Simulation summary

## BiLiPt (F-43m)
r2SCAN, harmonic results
first phonon band gap edge ratio from r2SCAN (upper/lower, 1 when there is no gap): 2.19
ZPVE (r²SCAN): 28.4 meV/atom
r2SCAN vibrational entropy at 298 K: 119.1 J/(mol K)

## B4Mg3O (R-3m)
r2SCAN+rVV10, harmonic results
first phonon band gap edge ratio from r2SCAN (upper/lower, 1 when there is no gap): 1
ZPVE (r²SCAN): 86.3 meV/atom
r2SCAN vibrational entropy at 298 K: 96.8 J/(mol K)

## AlAs (Pbam)
r2SCAN+rVV10, harmonic results
first phonon band gap edge ratio from r2SCAN (upper/lower, 1 when there is no gap): 1.28
ZPVE (r²SCAN): 44.3 meV/atom
r2SCAN vibrational entropy at 298 K: 54.4 J/(mol K)
experiment: AlAs (cubic, F-43m): standard entropy 60.2 J/(mol K) (298 K)

## SiBr2Cl (C2/m)
r2SCAN+rVV10, harmonic results
remark: relaxed again to a volume 9% smaller than its try's
first phonon band gap edge ratio from r2SCAN (upper/lower, 1 when there is no gap): 1.18
ZPVE (r²SCAN): 36.3 meV/atom
r2SCAN vibrational entropy at 298 K: 162.4 J/(mol K)